First-principles data

orthorhombic Rh4HoSi2 [Pnma, no. 62], (410) surface by r2SCAN -> non-dissociative N2 adsorption energy with the r2SCAN functional -1.00 eV
inverse perovskite InTi3N, (100) surface by r2SCAN -> non-dissociative N2 adsorption energy with the r2SCAN functional -2.92 eV